Task: estimate the r2SCAN+rVV10 result for Ca6P2N (#14).
Answer: cell volume V 450.9 Å³, number of atoms in the cell 18 and volume per atom 25.05 Å³

Task: estimate the r2SCAN+rVV10 result for B4P4H16F4 (#1).
Answer: conventional cell volume (28 atoms) 292.9 Å³

Task: estimate the DFT (r2SCAN) result for K4LiAlO4 (I222).
Answer: unit cell volume 313.6 Å³ and number of atoms in the cell 20

Q: What does DFT (PBEsol) give for CaB6 (Pm-3m)?
A: The unit cell volume (7 atoms) is 70.28 Å³.

Q: What does r2SCAN+rVV10 give for CuOHF (#7)?
A: The unit cell volume is 70.80 Å³, the number of atoms in the cell is 8 and the volume per atom is 8.850 Å³.

Task: estimate the DFT (r2SCAN) result for ordered In0.2Al0.8P (#160).
Answer: unit cell volume (hexagonal axes, 30 atoms) 643.8 Å³

Q: What does vdW-DF3-opt1 give for BiIn2SbS2 (#8)?
A: The unit cell volume (12 atoms) is 344.0 Å³.

Q: What does DFT (r2SCAN) give for TiMoSn4 (I4/mcm)?
A: The conventional cell volume is 519.8 Å³ and the number of atoms in the cell is 24.